Computed values

[r²SCAN+rVV10] amorphous Si–Ca–Ti–Al–O (20.8 at.% Si, 5.7 at.% Ca, 5.4 at.% Ti, 3.9 at.% Al and 64.1 at.% O) (remark: a learned potential made the glass): Cahill-Pohl minimum thermal conductivity at 300 K = 1.1 W/(m K), Cahill-Pohl minimum thermal conductivity at high temperature = 1.2 W/(m K), longitudinal speed of sound = 5.86 km/s, transverse speed of sound = 3.35 km/s